Simulation summary

Hf2Cr3Si [P63/mmc] by rev-vdW-DF2 → electronic density of states near the Fermi level (within about 0.4 eV) 0.926 states/eV per atom
CoGe4 [P3121], on the lattice of RuGe4 by HSE06 → electronic density of states near the Fermi level (within about 0.4 eV) 0.176 states/eV per atom
SrMg2Sn4 [P-1], Ga at the Sn position (site 4 of 4), 1 in every 16 substituted by PBEsol → electronic density of states near the Fermi level (within about 0.4 eV) 0.402 states/eV per atom
PdNiGe [P4/nmm], Ga at the Ni position, 25% Ga-doped by r²SCAN → electronic density of states near the Fermi level (within about 0.4 eV) 0.521 states/eV per atom
CaPt5Sb [P-1] by PBEsol → electronic density of states near the Fermi level (within about 0.4 eV) 0.626 states/eV per atom
YGeBi [Cmcm] by r2SCAN+D3(BJ) (remark: doubtful) → electronic density of states near the Fermi level (within about 0.4 eV) 0.326 states/eV per atom
Ag5PdAl9 [R3], under biaxial strain of +3.6% in the (10-10) plane by PBEsol → electronic density of states near the Fermi level (within about 0.4 eV) 0.311 states/eV per atom, strain energy E_s 19.70 meV atom⁻¹, mean in-plane normal stress in the tension-positive convention 4.617 GPa
Ru5AuGa6 [Immm], neutral Ga vacancy (next to 1 Au, 6 Ga and 7 Ru), 24-atom cell by rev-vdW-DF2 → electronic density of states near the Fermi level (within about 0.4 eV) 0.790 states/eV per atom